Zr4Co2N(111) surface (Fd-3m) was studied in RPBE, where its ΔE_O (RPBE) equals -2.533 eV.